* ZnMn<sub>2</sub>GeO<sub>6</sub> (R3), temp. 600 K: r2SCAN+U median free path (heat carriers) 18 nm, median speed (heat carriers) 3.6 km/s, median lifetime (heat carriers) 4.4 ps